trigonal Mg2 N2 Zr1 (space group P-3m1, trigonal); DFT-r2SCAN; superconducting gap 0.019 meV; London penetration depth 57 nm; coherence length 4900 nm; Sommerfeld coefficient with phonon enhancement 3.6 mJ/(K² mol of formula units); states of both spins at Fermi level 0.23 per eV per atom; plasma energy 4.0 eV
tetragonal B4 Ca2 Co1 Ru3 (space group P-4m2, tetragonal), copper incorporated on the ruthenium sublattice (site 3 of 3), substitution level 1/12; DFT-PBEsol; substitution energy 0.1 eV